When melt-quenched amorphous silicon aluminum oxynitride (Si₀.₇₆Al₀.₂₄O₀.₆₂₉N₀.₈₃₄) is calculated with r2SCAN (remark: a learned potential made the glass), the ε_s is 7.089.
We ran PET-OMat-S (machine-learned potential) on As₂TeSeBr₂ (space group P1) (remark: doubtful: it includes the strain energy of another functional's geometry) and found that its configurational energy relative to the ordered Pm structure containing 46% unlike pairs is 82.62 meV/atom.
We ran r2SCAN+rVV10 on La₄CBiTe (space group Cmcm) and found that its electric field gradient (EFG) V_zz at carbon nuclei is 1.33 ×10²¹ V/m², its EFG asymmetry parameter η at the C site is 0.28, its electric field gradient (EFG) V_zz at bismuth nuclei is -8.89 ×10²¹ V/m², its EFG asymmetry parameter η at the Bi site is 0.29, its Bi quadrupolar coupling constant C_Q (absolute value) is 90.7 MHz and its highest ν_NQR(Bi) is 15.0 MHz.
We ran r2SCAN+U shifted to the HSE06 gap on Ce2W3O12 (space group C2/c) and found that its threshold energy for direct absorption of 1 per micrometer is 3.22 eV, its calculated absorption onset relative to the band gap is 0.15 eV, its threshold energy for direct absorption of 10 per micrometer is 6.12 eV, its absorption coefficient at 589 nm from direct transitions is 0.00 per μm and its η_max of an ideal 0.5 μm thick solar cell (direct transitions only) is 2.2 %.
We ran r2SCAN on Rb6HgO4 (space group P63mc) and found that its average Bader volume of Rb is 25.4 Å^3, its average Bader volume of Hg is 20.9 Å^3 and its average Bader volume of O is 18.9 Å^3.
We ran HSE06+SOC on conduction-band electrons in TaO₂ (space group I4₁/a) and found that its maximum power factor divided by relaxation time at 300 K with a Seebeck coefficient magnitude of at least 100 μV/K is 9.2 ×10¹⁰ W/(m K² s).
When Co4Ir (space group I4/m) is calculated with r2SCAN, the Fermi-level DOS projected onto Co 3d orbitals (per eV per Co atom) is 0.66 and the Fermi-level DOS projected onto Ir 5d orbitals (per eV per Ir atom) is 0.50.
When Sr₃Fe₂N₄ (space group Pnna) is calculated with r2SCAN, the n(Fe 3d) per atom summed over filled states is 6.1, the centre of gravity of the occupied Fe 3d states with respect to the top of the valence band is -3.70 eV, the n(N 2p) per atom summed over filled states is 4.6 and the centre of gravity of the occupied N 2p states with respect to the top of the valence band is -2.96 eV.
We ran PET-OMAD-S+D3(BJ) (machine-learned potential) on Na₂PtS₂ (space group Immm) (remark: without LO-TO splitting) and found that its highest-frequency Γ mode without LO–TO splitting is 366 1/cm.
We ran r2SCAN on NbV3W4 (space group P4/mmm) and found that its average Bader volume of Nb is 13.7 Å^3, its average Bader volume of V is 10.3 Å^3 and its average Bader volume of W is 18.9 Å^3.
When MnCrGeO₆ (space group P4₂nm) (evaluated at temperature T = 600 K) is calculated with r2SCAN+U, the cubic anharmonic force as a percentage of the harmonic force at classical thermal displacements is 17, the 100 × τ_4ph⁻¹/τ_total⁻¹ for heat-carrying modes is 5 and the coherence contribution to lattice thermal conductivity in percent is 9.
We ran r2SCAN on La₂Ir₃PtSb₄ (space group P-4m2) and found that its electric field gradient (EFG) V_zz at lanthanum nuclei is -1.12 ×10²¹ V/m², its La quadrupolar coupling constant C_Q (absolute value) is 5.58 MHz and its highest ν_NQR(La) is 1.19 MHz.
When conduction-band electrons in Ca₅SnS₆ (space group C2/m) is calculated with HSE06+SOC, the thermoelectric power at 900 K and a carrier density of 1e+18 cm⁻³ is -643 uV/K, the thermoelectric power at 900 K and a carrier density of 1e+19 cm⁻³ is -445 uV/K, the thermoelectric power at 900 K and a carrier density of 1e+20 cm⁻³ is -251 uV/K and the thermoelectric power at 900 K and a carrier density of 1e+21 cm⁻³ is -83 uV/K.
We ran HSEsol on Ga4SnSe8 (space group R3m) and found that its volume per atom is 22.9 A^3/atom.
We ran r2SCAN+rVV10 on RbKMoSe₄ (space group P2₁/m) and found that its centre of gravity of the occupied Se 4p states with respect to the top of the valence band is -1.95 eV.
We ran r2SCAN on Zr3Rh4 (space group R-3) and found that its elastic modulus c15 is 12.4 GPa.